First-principles data

At the r2SCAN+rVV10 level, YInO3(11-20) on top of Nb2Se9(010) shows a work of separation of 0.776 J/m², a shortest distance across of 1.75 Å and an interface dipole of -1.13 eV.
According to r2SCAN+rVV10, corundum-type Al2O3(01−12) covered by Ir(111) (remark: this method failed a lab check: a work of adhesion's change between two substrates) has a work of separation of 1.38 J/m², a work of adhesion (at most twice the metal's surface energy) of 1.38 J/m² and a contact angle of 122 degrees.
According to r2SCAN+rVV10, K2O(111) on top of Mg4Nb2O9(0001) has a work of separation of 1.30 J/m², a shortest distance across of 1.89 Å and an interface dipole of -1.60 eV.
According to r2SCAN+rVV10, TiSi2(010) (Cmcm) on top of Ge2As2Te5(0001), fit 2 (remark: this method failed a lab check: work of separation) has a work of separation of 1.25 J/m².
According to r2SCAN+rVV10, NbFeSb(110) on top of Ag2SeO4(011) has a work of separation of 2.54 J/m², a shortest distance across of 1.97 Å and an interface dipole of -1.29 eV.
According to r2SCAN+rVV10, Au(110) on top of BaZnF4(010) (remark: this method failed a lab check: work of separation) has a work of separation of 0.486 J/m².
According to r2SCAN+rVV10, Pmmn Cu3Sn(100) on I4/mcm FeSn2(110) has a work of separation of 1.60 J/m², a shortest distance across of 2.61 Å and a contact potential of 0.23 eV.
At the r2SCAN+rVV10 level, RbCl(100) on top of ScAlN2(010) [wurtzite (10-10)] shows a work of separation of 0.546 J/m², a shortest distance across of 2.83 Å and an interface dipole of -1.26 eV.
At the r2SCAN+rVV10 level, hexagonal BN(0001) on top of BaAu2O4(110) shows a work of separation of 0.520 J/m², a shortest distance across of 2.92 Å and an interface dipole of -0.433 eV.
According to r2SCAN+rVV10, tetragonal zirconia-type HfO2(101) covered by Ni(001) (remark: this method failed a lab check: a work of adhesion's change between two substrates) has a work of separation of 1.66 J/m², a work of adhesion (at most twice the metal's surface energy) of 1.66 J/m² and a contact angle of 115 degrees.
According to r2SCAN+rVV10, Ta3B2(111) on top of CsCl(110) (remark: this method failed a lab check: work of separation) has a work of separation of 0.84 J/m².
According to r2SCAN+rVV10, Pm-3m ScAl3(110) on Pm-3m FeCo(110) has a work of separation of 3.88 J/m², a shortest distance across of 2.39 Å and a contact potential of -0.916 eV.